crystal  space group  theory  result
NbIr8  I4/mmm  SevenNet-0 (machine-learned potential)  unit-cell volume 267.6 Å³; number of formula units Z 2
zinc blende SnGe  -  r²SCAN  cell volume 230.2 Å³; number of formula units Z 4
CaIrO3  Pnma  r²SCAN  unit cell volume (Z = 4) 230.8 Å³
SnMg6SiNF  F-43m  revTPSS  cell volume V (40 atoms) 660.7 Å³
Ta8BP3  P422  r²SCAN  conventional cell volume 180.0 Å³; number of formula units Z 1
MnAg2SiSe4  Pc  r²SCAN  unit cell volume 397.6 Å³; number of atoms in the cell 16; volume per atom 24.85 Å³
MoSe3  Imma  r2SCAN+SOC  cell volume V (16 atoms) 367.5 Å³
Al7P6Sb  Cm  GFN1-xTB (tight binding)  unit cell volume (28 atoms) 610.7 Å³; volume per atom 21.81 Å³